* rhombohedral LaFeO3 (12-32) surface: r2SCAN+U surface energy per unit area 1.2 J/m²
* bowieite (Rh2S3), (010) face, S termination above 2 S: r2SCAN surface energy per unit area 1.2 J/m²